DFT results

Task: estimate the HSE06 result for cubic beryllium telluride (BeTe) (F4̄3m) (uniaxially strained by -1.2% along [110]).
Answer: V/N 22.1 Å³/atom

Q: What does r²SCAN give for trigonal Al₃As₂In₃N₄ (P3m1)?
A: The mass per unit volume is 5.257 g/cm^3, the average nearest-neighbor distance is 2.106 Å, the cell parameter a is 3.314 Å, the length of lattice vector c is 20.97 Å and the average of the 4 shortest interatomic distances from the N site is 2.075 Å.

Q: What does r²SCAN give for hexagonal intermetallic LuYMnAl₃ (P6₃mc)?
A: The mass per unit volume is 5.67 g/cm^3, the energy above the lowest-energy combination of other phases is 5 meV per atom, the E_coh is 4.24 eV per atom and the electronic density of states at the Fermi level N(E_F) is 0.56 per eV per atom.

Task: estimate the HSE06 result for orthorhombic B₇BrCo₃O₁₃ (F222).
Answer: largest absolute integrated magnetization in any Co atomic sphere 2.62 μ_B